VSTe (P-6m2, hexagonal)
functional: r2SCAN+rVV10
average DOS within approximately ±0.2 eV of the Fermi level: 0.341 states/eV per atom
electron spin polarization in an energy window around E_F: -8.71 %
maximum atom-resolved spin moment: 1.270 μB

Sc3TiSn2N2 (P3m1, trigonal)
functional: HSE
average DOS within approximately ±0.2 eV of the Fermi level: 0.309 states/eV per atom

CaAu2Sn7 (I4/mmm), +2.25% uniaxial strain along [001], other dimensions held
functional: GGA-PBEsol
average DOS within approximately ±0.2 eV of the Fermi level: 0.487 states/eV per atom
applied uniaxial stress (σ > 0 for tension): 1.422 GPa

Sc5Pd4Au (P4/mmm, tetragonal), (110) face, 9.2 Å thick layer
functional: GGA-PBEsol
average DOS within approximately ±0.2 eV of the Fermi level: 0.690 states/eV per atom